* tetragonal Mn2VF6 [P42/mnm, #136]: r2SCAN+U size of the V NMR quadrupolar coupling C_Q 1.65 MHz, V NQR frequency ν_NQR (highest line) 0.340 MHz
* CaFe2AsN [Cmcm]: r2SCAN size of the N NMR quadrupolar coupling C_Q 0.768 MHz, N NQR frequency ν_NQR (highest line) 0.583 MHz
* orthorhombic Pd2PtCu [Cmcm, #63]: r2SCAN size of the Cu NMR quadrupolar coupling C_Q 1.95 MHz, Cu NQR frequency ν_NQR (highest line) 1.01 MHz
* trigonal Rb3Sc(BO3)2 [P-3m1, #164]: r2SCAN size of the B NMR quadrupolar coupling C_Q 2.60 MHz, B NQR frequency ν_NQR (highest line) 1.30 MHz, O-site V_zz -7.40 ×10²¹ V/m², asymmetry parameter η of the O EFG tensor 0.66, size of the O NMR quadrupolar coupling C_Q 4.58 MHz, O NQR frequency ν_NQR (highest line) 1.28 MHz
* monoclinic CoRuAs4 [P2/m, #10]: r2SCAN size of the Ru NMR quadrupolar coupling C_Q 176 MHz, Ru NQR frequency ν_NQR (highest line) 47.8 MHz
* monoclinic Ca2NiZn [P21/m, #11]: r2SCAN size of the Zn NMR quadrupolar coupling C_Q 14.9 MHz, Zn NQR frequency ν_NQR (highest line) 4.02 MHz
* hexagonal Hf2TaAlB8 [P6/mmm, #191]: r2SCAN size of the Ta NMR quadrupolar coupling C_Q 354 MHz, Ta NQR frequency ν_NQR (highest line) 75.9 MHz, Al-site V_zz 0.79 ×10²¹ V/m², asymmetry parameter η of the Al EFG tensor 0.00, size of the Al NMR quadrupolar coupling C_Q 2.81 MHz, Al NQR frequency ν_NQR (highest line) 0.843 MHz
* rhombohedral Ba2Ni2Ga [R-3m, #166]: r2SCAN+rVV10 size of the Ni NMR quadrupolar coupling C_Q 17.0 MHz, Ni NQR frequency ν_NQR (highest line) 8.48 MHz, Ga-site V_zz 10.9 ×10²¹ V/m², asymmetry parameter η of the Ga EFG tensor 0.00, size of the Ga NMR quadrupolar coupling C_Q 45.2 MHz, Ga NQR frequency ν_NQR (highest line) 22.6 MHz
* tetragonal Rb2NiBr4Cl2 [I4/mmm, #139]: r2SCAN+U+rVV10 size of the Ni NMR quadrupolar coupling C_Q 1.94 MHz, Ni NQR frequency ν_NQR (highest line) 0.972 MHz, Br-site V_zz 38.9 ×10²¹ V/m², asymmetry parameter η of the Br EFG tensor 0.48, size of the Br NMR quadrupolar coupling C_Q 290 MHz, Br NQR frequency ν_NQR (highest line) 151 MHz
* tetragonal Ti4PdAl [P4/mmm, #123]: r2SCAN size of the Al NMR quadrupolar coupling C_Q 2.53 MHz, Al NQR frequency ν_NQR (highest line) 0.758 MHz
* monoclinic Ca3CuZn [C2/m, #12]: r2SCAN size of the Zn NMR quadrupolar coupling C_Q 4.24 MHz, Zn NQR frequency ν_NQR (highest line) 1.21 MHz
* CaMg2 [I4/mmm]: r2SCAN size of the Mg NMR quadrupolar coupling C_Q 0.312 MHz, Mg NQR frequency ν_NQR (highest line) 0.093 MHz